Simulation summary

- Lu2MgO6Ti (P2_1/c, no. 14), share: 22: PBE0 with 22% exact exchange band gap calculated using PBE0 with 22% Hartree–Fock exchange 5.47 eV